MACE-MPA-0 (machine-learned potential) run on CoS2Ti6 (P-62m) finished: unit-cell volume = 129.2 Å³, number of formula units Z = 1